{"formula": "Ge₄Hf₂Ni₄Ti", "sg": "Immm", "xc": "r2SCAN", "reflectance (450 nm) [%]": 46, "reflectance (550 nm) [%]": 49, "reflectance (633 nm) [%]": 52, "reflectance (650 nm) [%]": 52}
{"formula": "Ti4Ir2In5", "sg": "P2/m", "xc": "r2SCAN", "hydrostatic bulk modulus [GPa]": 113}